First-principles data

MACE-MPA-0 (machine-learned potential) gives orthorhombic Ta2CSi (Pmm2) (remark: without LO-TO splitting) a maximum zone-center phonon frequency (no LO-TO splitting) of 386 1/cm.